When AgNbMoO₆ (space group Ima2, No. 46) is calculated with r2SCAN with independent particles and HSE06's gap, at 589 nm, the birefringence at 589 nm (if below the direct band gap) is 0.247 and the real part of the refractive index at 589 nm (provided the direct gap exceeds the photon energy) is 2.24.